Computed values

cubic thallium monoiodide was studied in BLYP, where its unit cell volume equals 88.34 Å³ and its number of formula units Z equals 1.
Within HSEsol, MgTe3 (#11) is found to have a volume of the conventional unit cell (Z = 2) of 239.8 Å³.
Within r2SCAN+SOC, Ta2Nb4Mo5W (#139) is found to have a unit-cell volume (Z = 2) of 400.3 Å³ and a volume per atom of 16.68 Å³.
Within PET-OMat-S (machine-learned potential), Co2AgPd2Si5 (#99) is found to have a volume of the unit cell (Z = 1) of 135.2 Å³.